Simulation summary

Mn3CoSi4 in R3, #146 was studied in r2SCAN meta-GGA, where its unit cell volume (hexagonal axes) equals 276.0 Å³, its number of formula units Z equals 3 and its volume per atom equals 11.50 Å³. Zr4C3O in Pm-3m, #221 was studied in MACE-MPA-0 (machine-learned potential), where its cell volume V (8 atoms) equals 103.1 Å³. CaMn3O6 in R3, #146 was studied in r2SCAN50, where its conventional cell volume (hexagonal axes, 30 atoms) equals 316.0 Å³ and its volume per atom equals 10.53 Å³. Within DFT-LDA, In5AsSb4 in R3m, #160 is found to have a unit cell volume (hexagonal axes) of 981.9 Å³ and a number of formula units Z of 3. Mg4PdCu3 in P4/mmm, #123 was studied in DFT-LDA, where its volume of the unit cell equals 115.8 Å³, its number of atoms in the cell equals 8 and its volume per atom equals 14.47 Å³. Within r2SCAN meta-GGA, Nb8W in I4/mmm, #139 is found to have a unit cell volume of 319.5 Å³, a number of atoms in the cell of 18 and a volume per atom of 17.75 Å³. CsKLi2Te2 in P-3m1 was studied in PET-OMAD-S (machine-learned potential), where its volume of the conventional unit cell equals 192.5 Å³ and its number of formula units Z equals 1. Zr2InSn3 in C2, #5 was studied in r2SCAN meta-GGA, where its unit cell volume (Z = 2) equals 274.8 Å³. Within r2SCAN+rVV10, Ta7TeS13 in R3 is found to have a volume of the conventional unit cell (hexagonal axes, 63 atoms) of 1285 Å³. SbCr2AlO6 in R3, #146 was studied in r2SCAN meta-GGA, where its unit-cell volume (hexagonal axes, 30 atoms) equals 315.9 Å³ and its volume per atom equals 10.53 Å³. Zr4CN3 in Pm-3m, #221 was studied in GGA-PBEsol, where its unit cell volume equals 96.16 Å³, its number of atoms in the cell equals 8 and its volume per atom equals 12.02 Å³. Ba3ScBi3 in Cmce was studied in HSEsol, where its cell volume equals 2317 Å³ and its number of atoms in the cell equals 56.